DFT results

Formula & Space group & Case & Method & Remark & Intragrain lattice thermal conductivity along a for a grain size of 100 nm [W m⁻¹ K⁻¹] & κ_L along b in a single 100 nm grain [W m⁻¹ K⁻¹] & κ_L ∥ c (within one 100 nm grain) [W m⁻¹ K⁻¹] \\
\hline
orthorhombic Ba4Hf3TiO12 & Amm2 & temperature: 600 K & r²SCAN & - & 2.2 & 3.0 & 2.9 \\
LiNbO2 & R3m & at 300 K & r²SCAN & - & 20 & 20 & 4.4 \\
orthorhombic BaCu2CoSe4 & Ama2 & temperature: 300 K & r²SCAN & metallic, and in good metals electrons carry most of the heat; the lattice part leaves out scattering by electrons, so may be too high & 1.1 & 0.99 & 0.93 \\
monoclinic HgZn2Te3 & Cc & temperature: 300 K & r2SCAN+rVV10 & - & 0.99 & 0.83 & 1.1 \\
tetragonal AgGa3As2Se2 & P-4m2 & temperature: 300 K & r²SCAN & - & 2.4 & 2.4 & 0.57 \\
trigonal ZnBeS2 & P3m1 & temperature: 300 K & r²SCAN & - & 14 & 14 & 7.1 \\
tetragonal Ba2CuUO6 & I4/m & temperature: 300 K & r²SCAN & - & 2.2 & 2.2 & 1.6 \\
ilmenite-type magnesium metastannate & R-3 & temperature: 300 K & r²SCAN & - & 7.5 & 7.5 & 6.2 \\